Calculated properties

r²SCAN gives Nb4O5 in I4/m a heat of formation of -2.1 eV/atom.

r²SCAN predicts that RuRh2Pt2 in Immm has a heat of formation of 0.0 eV/atom.

r²SCAN gives half-Heusler LiCdP a heat of formation of -0.6 eV/atom.

r²SCAN+U gives Ba2La2CoTe2O12 in R-3 a heat of formation of -2.5 eV/atom.

PBEsol gives BaScSi in P4/nmm a heat of formation of -0.5 eV/atom.

r²SCAN+rVV10 gives a disordered solid solution of PbxSn1−xSe (x = 0.622) in Fm-3m a heat of formation of -0.6 eV/atom.

r²SCAN predicts that Na2ZnGe2S6 in Cc has a heat of formation of -0.8 eV/atom.

r²SCAN predicts that BaSrYSbO6 in P222 has a heat of formation of -2.9 eV/atom.